HSE06 run on RhPt2Zn in P4/mmm finished: unit cell volume = 57.35 Å³, number of atoms in the cell = 4
PET-OMat-S (machine-learned potential) run on tetragonal Sc4CoNi3 in P4/mmm finished: cell volume V = 125.6 Å³, number of atoms in the cell = 8, volume per atom = 15.70 Å³
PBE run on tetragonal Ca2Er2Mg3 in I4/mmm finished: cell volume V (Z = 2) = 421.5 Å³, volume per atom = 30.11 Å³
HSE06 run on orthorhombic CaGa in Pnma finished: cell volume V (8 atoms) = 215.3 Å³
PBEsol run on rhombohedral CaP2GeO6 in R-3 (remark: doubtful: the cell's symmetry or starting geometry may have kept it from a lower structure) finished: unit-cell volume (hexagonal axes) = 401.5 Å³, number of atoms in the cell = 30
PET-OMAD-S (machine-learned potential) run on tetragonal Bi2ScAlO6 in P4/mmm finished: volume of the conventional unit cell (Z = 1) = 118.1 Å³
PBE run on MgMnOS in Cm finished: unit cell volume = 111.9 Å³, number of atoms in the cell = 8
r2SCAN run on hexagonal yttrium trihydride in P63 finished: unit cell volume = 229.4 Å³, number of atoms in the cell = 24
r2SCAN run on cubic MoAl12 in Im-3 finished: conventional cell volume (Z = 2) = 426.9 Å³
r2SCAN run on In3AsP2 in Cc finished: conventional cell volume (24 atoms) = 639.1 Å³, volume per atom = 26.63 Å³
r2SCAN run on CuAgCdGeS2Te2 in P1 finished: cell volume V (8 atoms) = 203.5 Å³, volume per atom = 25.44 Å³
MACE-MPA-0 (machine-learned potential) run on hexagonal WMo3Ru4 in P-6m2 finished: conventional cell volume (8 atoms) = 119.5 Å³
HSE06 run on orthorhombic V2Zn3HgGa2 in Fmmm finished: unit-cell volume = 476.2 Å³, number of formula units Z = 4
LDA run on rock-salt cesium fluoride finished: volume of the conventional unit cell (Z = 4) = 196.8 Å³
r2SCAN run on orthorhombic Cd5Al6O14 in Cmc21 finished: unit-cell volume (Z = 4) = 1242 Å³
revPBE+D3 run on ε-Cu3Sn in Cmcm finished: unit cell volume (Z = 20) = 1078 Å³
r2SCAN run on monoclinic MnRu3Ga2 in P2/m finished: unit cell volume (Z = 1) = 80.52 Å³
PET-OMat-S (machine-learned potential) run on tetragonal CaMg3La2 in P4/mmm finished: cell volume (6 atoms) = 187.6 Å³
r2SCAN run on hexagonal TaSn2 in P6222 finished: cell volume V = 185.0 Å³, number of atoms in the cell = 9
r²SCANh run on BiTaO4 in Cmc21 finished: unit cell volume = 330.7 Å³, number of formula units Z = 4
LDA run on hexagonal zirconium monoxide finished: unit-cell volume = 74.14 Å³, number of atoms in the cell = 6, volume per atom = 12.36 Å³
PBE run on cubic ytterbium in Im-3m (remark: doubtful) finished: conventional cell volume (2 atoms) = 67.14 Å³, volume per atom = 33.57 Å³
PBE run on orthorhombic InSbO2Se2 in Cmmm finished: unit cell volume = 241.3 Å³, number of atoms in the cell = 12
PBEsol run on Nb3W2V in P4/mmm finished: conventional cell volume = 96.70 Å³, number of atoms in the cell = 6, volume per atom = 16.12 Å³
PBEsol run on rhombohedral LaCu2Si in R-3m finished: cell volume (hexagonal axes) = 215.9 Å³, number of formula units Z = 3, volume per atom = 18.00 Å³
r²SCAN+rVV10 run on orthorhombic Tl5Nb2S4Br9 in Immm finished: unit-cell volume (40 atoms) = 1146 Å³
r2SCAN run on orthorhombic La2Pt5Si3 in Ibam finished: cell volume = 744.8 Å³, number of atoms in the cell = 40, volume per atom = 18.62 Å³
Stillinger-Weber (force field) run on Zn3SSe2 in P3m1 finished: cell volume V = 131.1 Å³, number of atoms in the cell = 6
PBE0 run on triclinic Ba3Si6O6(CN2)3N4 in P1 finished: cell volume V = 423.1 Å³, number of atoms in the cell = 28
HSE06 run on trigonal CdHg3Bi4As4 in P3m1 finished: cell volume V = 339.4 Å³, number of atoms in the cell = 12
PBEsol run on orthorhombic Ca3Mg5C16 in Fmmm finished: unit-cell volume (96 atoms) = 1369 Å³
r2SCAN run on Sr2In3N2 in P2/m finished: cell volume V (70 atoms) = 1476 Å³